crystal & space group & theory & net moment [μB/formula unit] \\
\hline
monoclinic HBO$_2$ (metaboric acid) & C2 & r²SCAN & 0.00 \\
orthorhombic TiSnS$_3$ & Pnma & r2SCAN+rVV10 & 0.00 \\